Simulation summary

r²SCAN gives LaYMgGa (F-43m) a C11 of 71.6 GPa, a C12 of 38.9 GPa and a C44 of 48.3 GPa.
r²SCAN gives orthorhombic In₂Pt₃Pd₃ (Pmmm) a C11 of 227 GPa, a C12 of 177 GPa, a C13 of 168 GPa, a C22 of 232 GPa, a C23 of 160 GPa and a C33 of 229 GPa.
r²SCAN gives LaIr4Zn8 (I4/mmm) a C11 of 259 GPa, a C12 of 54.9 GPa, a C13 of 97.4 GPa, a C33 of 276 GPa, a C44 of 66.4 GPa and a C66 of 19.7 GPa.
r²SCAN gives TiNbCo2 (P4/mmm) a C11 of 281 GPa, a C12 of 118 GPa, a C13 of 134 GPa, a C33 of 276 GPa, a C44 of 84.2 GPa and a C66 of 78.5 GPa.
r²SCAN predicts that cubic AlMnNb₆ (Pm-3) has a C11 of 305 GPa, a C12 of 86.6 GPa and a C44 of 77.2 GPa.
r²SCAN+U predicts that mullite-type Mn₂NdO₅ has a C11 of 203 GPa, a C12 of 109 GPa, a C13 of 117 GPa, a C22 of 360 GPa, a C23 of 116 GPa and a C33 of 330 GPa.
r²SCAN gives hexagonal ZnBaSi (P-6m2) a C11 of 106 GPa, a C12 of 26.6 GPa, a C13 of 20.0 GPa, a C33 of 89.1 GPa and a C44 of 28.2 GPa.
r²SCAN+rVV10 gives K3Nd(C2O4)3·3H2O (P-1) a C24 of 1.6 GPa, a C25 of 5.7 GPa, a C26 of 4.7 GPa, a C34 of 3.5 GPa, a C35 of 7.0 GPa and a C36 of 2.2 GPa.
r²SCAN gives monoclinic Pd₂OF₃ (Pm) a C44 of 29.5 GPa, a C55 of 80.2 GPa, a C66 of 18.2 GPa, a C15 of -4.3 GPa, a C25 of 1.5 GPa and a C35 of 6.7 GPa.
r²SCAN predicts that triclinic HgCs (P-1) has a C44 of 3.7 GPa, a C55 of 3.0 GPa, a C66 of 2.6 GPa, a C14 of -0.2 GPa, a C15 of 1.0 GPa and a C16 of 0.5 GPa.
r²SCAN+U predicts that triclinic Fe₁₂O₁₃ (P1) has a C44 of 66.9 GPa, a C55 of 63.0 GPa, a C66 of 66.9 GPa, a C14 of 7.4 GPa, a C15 of 8.2 GPa and a C16 of 10.2 GPa.
r²SCAN predicts that monoclinic CoY₆S₅ (C2/m) has a C44 of 63.0 GPa, a C55 of 65.5 GPa, a C66 of 51.6 GPa, a C15 of -14.1 GPa, a C25 of 13.3 GPa and a C35 of 0.6 GPa.